TaZrC [#156] by hybrid DFT (HSE06) => cell volume V 45.67 Å³, number of formula units Z 1, volume per atom 15.22 Å³
mercury monobromide (HgBr) [#12] by optB86b-vdW => volume of the unit cell (8 atoms) 250.7 Å³, volume per atom 31.34 Å³